NiCuIn3 (P3m1, no. 156), Zn-for-In substitution (next to 3 Cu, 6 In and 2 Ni), substitution level 1/18; PBEsol+DMFT; largest screened d-shell local moment in the paramagnetic phase: 0.031 μB; highest instantaneous on-site magnetic moment of the d electrons: 0.937 μB
La2NiCu3 (Pmm2, no. 25); r2SCAN; plasma frequency ωp: 4.54 eV; square root of the mean-square Fermi velocity: 4.57 ×10⁵ m/s; λ × ρ0: 11.8 ×10⁻¹⁶ Ω m²; lowest Drude plasma frequency: 3.83 eV; largest principal plasma frequency: 5.02 eV; ρλ product along the best axis: 9.89 ×10⁻¹⁶ Ω m²
NpPd2Sb (Pnma); r²SCAN+rVV10; ΔEf: -0.74 eV atom⁻¹
VNi5 (Cmmm, no. 65); r2SCAN; lowest zone-centre optic mode frequency (negative when imaginary): 181.4 1/cm
Ir(111)/monolayer HfS2; r²SCAN+rVV10; Wad (unrelaxed): 1.250 J m⁻²; interlayer distance: 2.207 Å; WF of the contact: 5.600 eV; ΔE_vac on adding the sheet: -0.358 eV
Tl7HgRu8O28 (R-3m, no. 166); r2SCAN; atomic volume: 12.1 Å^3/atom
TlHS4 (P-1); HSE06; calculated Eg^dir: 2.72 eV; calculated fundamental gap including spin–orbit effects: 2.42 eV; calculated minimum direct band gap with spin-orbit coupling: 2.72 eV
Ca5P3F (P63/mcm); r2SCAN; m* of holes parallel to the (001) plane: 0.34 m_0; c-axis hole mass mh,c: 0.13 m_0